{"compound": "ThRu2GeSi", "space_group": "I4mm", "method": "r2SCAN", "plasma energy ħω_p [eV]": 4.38, "rms Fermi velocity ⟨v_F²⟩^(1/2) [×10⁵ m/s]": 5.44, "resistivity–mean free path product (ρλ) [×10⁻¹⁶ Ω m²]": 14.8, "minimum plasma frequency [eV]": 3.45, "ħω_p (max) [eV]": 5.82, "ρλ along the most favorable axis [×10⁻¹⁶ Ω m²]": 9.13}
{"compound": "hexagonal LaIr5", "space_group": "P6/mmm, #191", "method": "r2SCAN", "plasma energy ħω_p [eV]": 5.11, "rms Fermi velocity ⟨v_F²⟩^(1/2) [×10⁵ m/s]": 3.79, "resistivity–mean free path product (ρλ) [×10⁻¹⁶ Ω m²]": 7.87, "minimum plasma frequency [eV]": 4.57, "ħω_p (max) [eV]": 6.04, "ρλ along the most favorable axis [×10⁻¹⁶ Ω m²]": 5.88}
{"compound": "tetragonal Ni9AlSi2", "space_group": "P4/mmm, #123", "method": "r2SCAN", "plasma energy ħω_p [eV]": 2.24, "rms Fermi velocity ⟨v_F²⟩^(1/2) [×10⁵ m/s]": 1.77, "resistivity–mean free path product (ρλ) [×10⁻¹⁶ Ω m²]": 21.2, "minimum plasma frequency [eV]": 2.04, "ħω_p (max) [eV]": 2.33, "ρλ along the most favorable axis [×10⁻¹⁶ Ω m²]": 19.6}
{"compound": "tetragonal Ba2Pt3CuGe4", "space_group": "P-4m2, #115", "method": "r2SCAN", "plasma energy ħω_p [eV]": 4.30, "rms Fermi velocity ⟨v_F²⟩^(1/2) [×10⁵ m/s]": 5.37, "resistivity–mean free path product (ρλ) [×10⁻¹⁶ Ω m²]": 15.3, "minimum plasma frequency [eV]": 3.25, "ħω_p (max) [eV]": 4.74, "ρλ along the most favorable axis [×10⁻¹⁶ Ω m²]": 12.3}
{"compound": "orthorhombic SrInBi4", "space_group": "Cmcm, #63", "method": "r²SCAN+rVV10", "plasma energy ħω_p [eV]": 4.39, "rms Fermi velocity ⟨v_F²⟩^(1/2) [×10⁵ m/s]": 6.20, "resistivity–mean free path product (ρλ) [×10⁻¹⁶ Ω m²]": 18.0, "minimum plasma frequency [eV]": 3.82, "ħω_p (max) [eV]": 4.66, "ρλ along the most favorable axis [×10⁻¹⁶ Ω m²]": 15.7}
{"compound": "rhombohedral YPtAl4Ge2", "space_group": "R-3m, #166", "method": "r2SCAN", "plasma energy ħω_p [eV]": 3.70, "rms Fermi velocity ⟨v_F²⟩^(1/2) [×10⁵ m/s]": 7.38, "resistivity–mean free path product (ρλ) [×10⁻¹⁶ Ω m²]": 28.9, "minimum plasma frequency [eV]": 2.59, "ħω_p (max) [eV]": 4.15, "ρλ along the most favorable axis [×10⁻¹⁶ Ω m²]": 22.3}
{"compound": "Y2InTe4", "space_group": "Fd-3m", "method": "r²SCAN+rVV10", "plasma energy ħω_p [eV]": 2.36, "rms Fermi velocity ⟨v_F²⟩^(1/2) [×10⁵ m/s]": 4.79, "resistivity–mean free path product (ρλ) [×10⁻¹⁶ Ω m²]": 43.7}
{"compound": "triclinic AgInSn", "space_group": "P1, #1", "method": "r2SCAN", "plasma energy ħω_p [eV]": 5.67, "rms Fermi velocity ⟨v_F²⟩^(1/2) [×10⁵ m/s]": 9.48, "resistivity–mean free path product (ρλ) [×10⁻¹⁶ Ω m²]": 15.5, "minimum plasma frequency [eV]": 4.74, "ħω_p (max) [eV]": 6.11, "ρλ along the most favorable axis [×10⁻¹⁶ Ω m²]": 13.4}
{"compound": "monoclinic Fe2Ni2Pd2Pt", "space_group": "C2/m, #12", "method": "r2SCAN", "plasma energy ħω_p [eV]": 4.91, "rms Fermi velocity ⟨v_F²⟩^(1/2) [×10⁵ m/s]": 4.10, "resistivity–mean free path product (ρλ) [×10⁻¹⁶ Ω m²]": 12.4, "minimum plasma frequency [eV]": 4.72, "ħω_p (max) [eV]": 5.23, "ρλ along the most favorable axis [×10⁻¹⁶ Ω m²]": 11.5}
{"compound": "orthorhombic RaSrCu3AmO7", "space_group": "Pmm2, #25", "method": "r²SCAN+U", "plasma energy ħω_p [eV]": 1.53, "rms Fermi velocity ⟨v_F²⟩^(1/2) [×10⁵ m/s]": 1.61, "resistivity–mean free path product (ρλ) [×10⁻¹⁶ Ω m²]": 57.3, "minimum plasma frequency [eV]": 0.27, "ħω_p (max) [eV]": 2.58, "ρλ along the most favorable axis [×10⁻¹⁶ Ω m²]": 23.6}
{"compound": "cubic Mg13Ga16", "space_group": "I-43m, #217", "method": "r2SCAN", "plasma energy ħω_p [eV]": 3.82, "rms Fermi velocity ⟨v_F²⟩^(1/2) [×10⁵ m/s]": 5.47, "resistivity–mean free path product (ρλ) [×10⁻¹⁶ Ω m²]": 20.5}
{"compound": "tetragonal La2ScZn3Ga4", "space_group": "P-4m2, #115", "method": "r2SCAN", "plasma energy ħω_p [eV]": 2.81, "rms Fermi velocity ⟨v_F²⟩^(1/2) [×10⁵ m/s]": 4.21, "resistivity–mean free path product (ρλ) [×10⁻¹⁶ Ω m²]": 35.9, "minimum plasma frequency [eV]": 1.11, "ħω_p (max) [eV]": 3.35, "ρλ along the most favorable axis [×10⁻¹⁶ Ω m²]": 26.4}